Compound & Method & ΔE of the grafting reaction [eV per site] \\
\hline
F on strained Si(111) (ε = +1.2%) & VASP (PBE) & -0.849 \\
Si(111)–CH₃ (ε = +0.5%) & PBEsol & 0.380 \\